compound, symmetry, functional, result
monoclinic yttrium scandium titanium oxide (Y8Sc23TiO48), #3, r²SCAN, cell volume V (Z = 1) 1006 Å³
monoclinic barium tin fluoride (BaSn2F6), #15, r²SCAN, cell volume V (36 atoms) 661.7 Å³